First-principles data

Formula	Space group	Case	Functional	Remark	Result	observed
Bi<sub>2</sub>Sr<sub>2</sub>O<sub>5</sub>	P2<sub>1</sub>/m	Pb<sub>Bi</sub> center, at (0.62, 0.25, 0.04), Wyckoff 2e, for the growth condition that minimizes the defect's E<sub>f</sub>	r2SCAN with HSE06 band edges	further charges may be stable	defect formation energy with E<sub>F</sub> halfway between the VBM and CBM 0.48 eV	-
film of hexagonal C (0001) on tetragonal TeO<sub>2</sub> (100)	-	-	r2SCAN+rVV10	-	shortest film–substrate distance 3.33 angstrom; interface dipole barrier -0.19 eV	-
Ru<sub>2</sub>NbHf	Fm-3m	-	r2SCAN	-	bulk modulus of elasticity 220 GPa	-
W2Ru3Os3	Pm	-	r2SCAN	-	unscreened Drude ħω_p 5.75 eV; lowest of the three principal unscreened plasma energies 4.81 eV; opaque-surface solar absorptance α<sub>sol</sub> 36 %; daylight transmittance of a 10 nm film 14 %; hyperbolic window width 0.00 eV; interband ε<sub>2</sub> averaged over 800–2500 nm 47	-
HfLa<sub>2</sub>SrO<sub>6</sub>	R3	-	r2SCAN	-	square root of the per-axis mean-square displacement (MSD) of Sr at 0 K 0.039 angstrom; square root of the per-axis mean-square displacement (MSD) of La at 0 K 0.034 angstrom; square root of the per-axis mean-square displacement (MSD) of Hf at 0 K 0.029 angstrom; square root of the per-axis mean-square displacement (MSD) of O at 0 K 0.060 angstrom	-
U<sub>3</sub>LiK<sub>3</sub>S<sub>8</sub>	R-3m	-	r2SCAN+rVV10 shifted to the HSE06 gap	-	long-wavelength refractive index 2.29; high-frequency dielectric constant ε<sub>∞</sub> 5.26; optical constant n at 589 nm 2.69; long-wavelength birefringence 0.425; birefringence Δn at 589 nm 0.884; direct optical absorption onset E<sub>onset</sub> at 1 μm⁻¹ 2.38 eV	-
C14 Os<sub>2</sub>Tb	-	-	r2SCAN	-	absorption cross section per unit volume of a small sphere in water from 400 to 700 nm 11 μm²/μm³; absorption cross section per unit volume of a small sphere in water from 700 to 1350 nm 3.6 μm²/μm³	-
Ag3VSe2S2	Cmm2	(110) surface, ending in half a plane of Ag over Se, from the bulk band edges	HSE06	-	E<sub>vac</sub> − E<sub>VBM</sub> 4.61 eV	-
NbScC<sub>2</sub>	R-3m	-	PET-OMat-S (machine-learned potential)	without LO-TO splitting	highest optical phonon frequency at Γ 673 cm⁻¹	-
Ca3WO6	R-3	electrons	HSE06 + spin-orbit coupling	-	900 K Seebeck coefficient when doped to 1e+18 carriers per cubic centimeter -770 uV/K; 900 K Seebeck coefficient when doped to 1e+19 carriers per cubic centimeter -571 uV/K; 900 K Seebeck coefficient when doped to 1e+20 carriers per cubic centimeter -373 uV/K; 900 K Seebeck coefficient when doped to 1e+21 carriers per cubic centimeter -174 uV/K	-
GaIn<sub>3</sub>PSb<sub>3</sub>(11-20) slab	R3m	8.8 Å thick layer	HSE06	doubtful: it includes the strain energy of another functional's geometry	γ<sub>surf</sub> 0.42 J/m^2	-
Sr2AuO2Br	R-3m	-	MACE-MPA-0 (machine-learned potential)	-	c<sub>44</sub> 8.75 GPa; Poisson's ratio (Voigt–Reuss–Hill average) 0.350; longitudinal sound velocity v<sub>l</sub> (polycrystalline) 3.324 km/s; v<sub>t</sub> (polycrystal) 1.596 km/s; elastic-constant Debye temperature T<sub>D</sub> 185.9 K	-
Cs3HF2	P-3m1	-	r2SCAN+rVV10	-	effective mass of holes in the a–b plane 11 mₑ	-
AlAgCs<sub>2</sub>As<sub>2</sub>	Ibam	-	r2SCAN+rVV10	-	EFG V<sub>zz</sub> (Cs) 1.42 ×10²¹ V/m²; quadrupole asymmetry parameter for cesium 0.42; magnitude of C<sub>Q</sub>(Cs) 0.118 MHz; highest pure quadrupole resonance frequency of cesium 0.025 MHz; EFG V<sub>zz</sub> (Ag) 5.42 ×10²¹ V/m²; quadrupole asymmetry parameter for silver 0.13	-
SrPt(BO3)2	R-3	at 300 K	r2SCAN	-	lattice thermal conductivity κ<sub>L</sub> 10 W/m-K; κ<sub>L</sub> (isotopically pure) 10 W/m-K; κ<sub>lat</sub> (grain size 100 nm) 6.2 W/m-K; lattice component of thermal diffusivity 4.5 mm²/s; C<sub>V</sub>/V 2.26 MJ/(m³ K); heat-capacity-weighted mean anharmonic linewidth relative to frequency (%) 1.1	-
Al<sub>2</sub>SiTe	I-42d	self-trapped hole polaron	r2SCAN+rVV10	no self-trapped carrier was found	self-trapping energy E<sub>ST</sub> 0.00 eV	-
barium manganese carbonate (BaMn(CO<sub>3</sub>)<sub>2</sub>)	R-3	(01-12) face, O termination above C, O, O and BaMn	r2SCAN+U	-	outward shift δz of outer O atoms with respect to mid-slab -1.74 angstrom	-
ordered Ga<sub>0.5</sub>Al<sub>0.5</sub>P	R3m	Al<sub>i</sub> center	HSE06	further charges may be stable	(+1/0) donor level above the valence band 2.21 eV; (+1/0) donor level below the conduction band 0.05 eV	-
Cs10Ag5MnTa4Te20	Fddd	-	HSE06	-	calculated band gap including spin-orbit coupling 0.56 eV	-
Zn<sub>6</sub>Rh	Cmmm	-	r2SCAN	-	Drude plasma energy ħΩ_p 5.60 eV; √⟨v_F²⟩ 7.26 ×10⁵ m/s; interconnect figure of merit ρλ 12.1 ×10⁻¹⁶ Ω m²; smallest principal plasma frequency 4.96 eV; largest principal value of ω<sub>p</sub> 6.03 eV; figure of merit ρλ along the optimal transport axis 11.3 ×10⁻¹⁶ Ω m²	-
Ga<sub>2</sub>MgSe<sub>2</sub>S<sub>2</sub>	R-3m	Si<sub>Ga</sub> center, at the allowed chemical potentials that minimize its formation energy	r2SCAN+rVV10 with HSE06 band edges	further charges may be stable	E<sub>f</sub>(q = +1, E<sub>F</sub> = E<sub>VBM</sub>) -0.66 eV; E<sub>f</sub>(q = -1, E<sub>F</sub> = E<sub>VBM</sub>) 3.88 eV	-
BeAgKF<sub>5</sub>	C2/c	-	r2SCAN	-	magnetic transition temperature (MFA) 294 K; paramagnetic Curie–Weiss temperature -318 K; bandwidth of spin-wave excitations 146 meV; maximum spin wave speed c<sub>max</sub> 83 km/s	-
rhombohedral Ba<sub>2</sub>NF (10-14)/cubic SrTiO<sub>3</sub> (100) interface	-	-	r2SCAN+rVV10 with HSE06 band edges	-	hole barrier from Ba<sub>2</sub>NF into SrTiO<sub>3</sub> 1.67 eV; electron barrier from SrTiO<sub>3</sub> into Ba<sub>2</sub>NF 0.171 eV	-
Sn<sub>3</sub>AlNb<sub>12</sub>	Pmmm	-	r2SCAN	-	Nb 4d electron count per atom (filled states) 4.3; occupied Nb 4d band center relative to the Fermi level -1.79 eV; Al 3p electron count per atom (filled states) 2.2; occupied Al 3p band center relative to the Fermi level -2.41 eV; Sn 5s electron count per atom (filled states) 1.2; occupied Sn 5s band center relative to the Fermi level -8.34 eV	-
ScF3	P6/mmm	-	HSE06	-	calculated VBM–CBM gap 8.80 eV	-
In<sub>5</sub>Se<sub>5</sub>Br	Pmn2<sub>1</sub>	-	r2SCAN+rVV10	-	energy spacing of the two uppermost valence bands 0.33 eV	-
zinc sulphate (ZnSO<sub>4</sub>)	F-43m	-	r2SCAN	has imaginary modes	high-frequency dielectric constant ε<sub>∞</sub> 1.99; index of refraction (n) 1.41; n<sub>max</sub> − n<sub>min</sub> 0.000; sub-bandgap reflectance 0.029; high-frequency polarizability α<sub>∞</sub> 7.02 Å³ per formula unit; largest ω<sub>LO</sub> among the polar modes 1280 cm⁻¹	ZnSO4 (Pnma): refractive index = 1.658 (298 K)
CsKCuCl4	P21/m	-	r2SCAN+rVV10	-	formation energy from the elements -1.68 eV atom⁻¹	-
Au<sub>2</sub>PtBa<sub>8</sub>(110) slab	C2/m	Ba termination above Ba and Au	r2SCAN	-	electron work function 2.25 eV	-
Rh<sub>6</sub>CrW	P-6m2	-	r2SCAN	-	magnetic moment per atom 0.00 Bohr magnetons per atom	-
Sc5SiTe4	I4/m	-	LDA	doubtful: it includes the strain energy of another functional's geometry	formation energy from the elements -1.14 eV atom⁻¹	-
ordered Ga<sub>0.875</sub>Al<sub>0.125</sub>P	F-43m	hole transport	HSE06 + spin-orbit coupling	-	300 K Seebeck coefficient when doped to 1e+18 carriers per cubic centimeter 514 uV/K; 300 K Seebeck coefficient when doped to 1e+19 carriers per cubic centimeter 321 uV/K; 300 K Seebeck coefficient when doped to 1e+20 carriers per cubic centimeter 154 uV/K; 300 K Seebeck coefficient when doped to 1e+21 carriers per cubic centimeter 45 uV/K	-